Computed values

Experiment gives FeOCl (Pmmn) a density of 3.606 g/cm³ (single crystal, X-ray density). r²SCAN+U gives iron(III) oxychloride (FeOCl) in Pmmn a density of 3.46 g/cm³ and an energy above competing phases of -7 meV/atom.
r²SCAN+D3 predicts that Ba2PtCl2 in P-3m1 has a density of 5.54 g/cm³ and an energy above competing phases of 145 meV/atom.